Computed values

At the PBEsol level, rhombohedral Al3Ru (R-3m) shows a unit cell volume (hexagonal axes, Z = 3) of 180.9 Å³.
At the PBEsol level, marcasite iron disulfide shows a unit cell volume of 78.07 Å³ and a number of atoms in the cell of 6.
At the r2SCAN level, trigonal Cu3CsS2 (P-3m1) shows a unit cell volume (Z = 1) of 163.7 Å³.
At the PBEsol level, MoC (F-43m) shows a unit cell volume (8 atoms) of 99.90 Å³ and a volume per atom of 12.49 Å³.
At the PBEsol level, hexagonal Ga3PdSc3Ge2 (P-62m) shows a unit cell volume (Z = 1) of 153.4 Å³.
At the r2SCAN level, orthorhombic Al5CuNd3 (Pmma) shows a unit cell volume (18 atoms) of 406.4 Å³ and a volume per atom of 22.58 Å³.
At the LDA level, orthorhombic AlGa (Aem2) shows a unit cell volume (8 atoms) of 150.9 Å³.
According to r2SCAN+U+rVV10, Ag2NiBr6 (P21/c) has a unit cell volume (Z = 2) of 469.1 Å³ and a volume per atom of 26.06 Å³.
At the PBEsol+D3(BJ) level, Na2InAlS4 (I-4) (remark: doubtful: it relaxed to a cell whose proportions differ from the given one's by over 8%) shows a unit cell volume of 360.8 Å³ and a number of atoms in the cell of 16.
According to LDA, rhombohedral KClF2 (R-3m) has a unit cell volume (hexagonal axes) of 251.5 Å³ and a number of formula units Z of 3.
According to PBEsol, cubic PdMo3 (Pm-3m) has a unit cell volume of 60.03 Å³, a number of atoms in the cell of 4 and a volume per atom of 15.01 Å³.
At the MS-B86bl level, tetragonal ZnHg2CdTe4 (P-4m2) shows a unit cell volume of 269.4 Å³, a number of formula units Z of 1 and a volume per atom of 33.67 Å³.
According to N12-SX, tetragonal Sr2As (I4/mmm) has a unit cell volume of 393.9 Å³ and a number of formula units Z of 4.
At the PET-OMAD-S (machine-learned potential) level, gamma-silicon nitride (Fd-3m) shows a unit cell volume of 465.0 Å³, a number of atoms in the cell of 56 and a volume per atom of 8.303 Å³.
At the PET-OMat-S+D3(BJ) (machine-learned potential) level, rhombohedral ScAsSe2Te (R3m) shows a unit cell volume (hexagonal axes) of 360.5 Å³ and a number of atoms in the cell of 15.
At the r2SCAN+rVV10 level, trigonal CrAu2O2 (P-3m1) shows a unit cell volume of 64.53 Å³ and a number of atoms in the cell of 5.
According to LDA, orthorhombic Al2Se2Te (Immm) has a unit cell volume (10 atoms) of 233.4 Å³.
At the r2SCAN level, orthorhombic nickel subsulfide (Cmcm) shows a unit cell volume (Z = 4) of 240.4 Å³.
According to r2SCAN, CsZn3ScSe5 (R3m) has a unit cell volume (hexagonal axes) of 760.8 Å³, a number of formula units Z of 3 and a volume per atom of 25.36 Å³.
At the r2SCAN level, tetragonal zirconium diselenide (I4_1/amd) shows a unit cell volume of 323.8 Å³ and a number of atoms in the cell of 12.
According to MACE-MPA-0 (machine-learned potential), stannite CZTSe has a unit cell volume of 382.8 Å³ and a number of formula units Z of 2.
According to PBEsol, Zn2SeTe (P3m1) has a unit cell volume of 301.3 Å³, a number of atoms in the cell of 12 and a volume per atom of 25.11 Å³.
At the PBE0 level, tetragonal Tl6SI4 (P4/mnc) shows a unit cell volume (22 atoms) of 889.7 Å³ and a volume per atom of 40.44 Å³.
At the PBEsol level, tetragonal InScOSe2 (P4/nmm) shows a unit cell volume (10 atoms) of 200.1 Å³.
According to r2SCAN, trigonal VMnKF6 (P312) has a unit cell volume (Z = 1) of 143.2 Å³ and a volume per atom of 15.92 Å³.
According to r2SCAN+rVV10, rock-salt holmium nitride has a unit cell volume (8 atoms) of 113.1 Å³.
According to SCAN, tetragonal WSiC2 (P-4m2) has a unit cell volume (4 atoms) of 46.86 Å³.
According to r2SCAN, ScMg2Ni (P4mm) has a unit cell volume (8 atoms) of 151.0 Å³ and a volume per atom of 18.87 Å³.
At the PBEsol level, tetragonal Rh2MnZr (P4/mmm) shows a unit cell volume (Z = 1) of 60.87 Å³ and a volume per atom of 15.22 Å³.
At the r2SCAN level, tetragonal Ag2CsSb2 (P4/mmm) shows a unit cell volume (Z = 1) of 158.4 Å³ and a volume per atom of 31.67 Å³.
At the PET-OMat-S (machine-learned potential) level, Sc4Co (I4/m) shows a unit cell volume of 209.9 Å³ and a number of formula units Z of 2.
At the HSE06+D3(BJ) level, triclinic C4N5Te3 (P-1) shows a unit cell volume of 375.9 Å³ and a number of atoms in the cell of 24.